## MoO(SO4) (space group P-1, #2)
r²SCAN+U results
mean Bader basin volume (Mo): 11.3 Å³
mean Bader basin volume (S): 3.4 Å³
mean Bader basin volume (O): 14.7 Å³